trigonal Pt2Al3 [P-3m1, no. 164] by DFT-PBEsol → lowest optical phonon at the zone centre (negative if imaginary) 110.7 cm⁻¹, mean linear thermal expansion coefficient at 300 K 9.080 10⁻⁶/K, mean Grüneisen parameter at 300 K 1.908, heat capacity at constant pressure at 300 K 115.25 J/(mol K), entropy at 298.15 K 148.40 J/(mol K)
orthorhombic TiW2NiB3 [Cmcm, no. 63] by PBEsol, harmonic → ratio of the lowest phonon gap's upper edge to its lower (1 if there is no gap) by PBEsol 1.11, zero-point energy by PBEsol 69.6 meV per atom, vibrational entropy at 298 K by PBEsol 124.6 J/(mol K)
Cs2AgSbCl6 double perovskite [Fm-3m] by PET-OMAD-S (machine-learned potential) → lowest optical phonon at the zone centre (negative if imaginary) 20.93 cm⁻¹, mean linear thermal expansion coefficient at 300 K 27.86 10⁻⁶/K, mean Grüneisen parameter at 300 K 1.810, heat capacity at constant pressure at 300 K 254.4 J/(mol K), entropy at 298.15 K 501.2 J/(mol K)
tetragonal OsBeGe [I4mm, no. 107] by PBEsol, quasi-harmonic to first order, at constant pressure, with the electrons' part, if any → heat capacity at constant pressure at 300 K by PBEsol 64.8 J/(mol K)
cubic Ca4Ga3Al3O12Te [P-43n, no. 218] by a learned potential, harmonic, at constant volume, on a structure that the potential relaxed and DFT didn't → harmonic heat capacity at 298 K by a learned potential 421 J/(mol K)
SrFe2O4 [Cmc21] by a learned potential, harmonic, on a structure that the potential relaxed and DFT didn't → ratio of the lowest phonon gap's upper edge to its lower (1 if there is no gap) by a learned potential 1.03, zero-point energy by a learned potential 61.2 meV per atom, vibrational entropy at 298 K by a learned potential 159.6 J/(mol K)
cubic ordered Cs0.25K0.75Br [Pm-3m, no. 221] by PET-OMAD-S (machine-learned potential) → mean linear thermal expansion coefficient at 300 K 42.69 10⁻⁶/K, mean Grüneisen parameter at 300 K 1.659, heat capacity at constant pressure at 300 K 52.46 J/(mol K), entropy at 298.15 K 106.54 J/(mol K)
tetragonal LaCu2Si2 [I4/mmm, no. 139] by r2SCAN with the coupling to phonons → Sommerfeld coefficient γ in r2SCAN 4.32 mJ/(mol K²) [expt.: Sommerfeld coefficient 4 mJ/(mol K²) (ThCr2Si2 type, approximate)]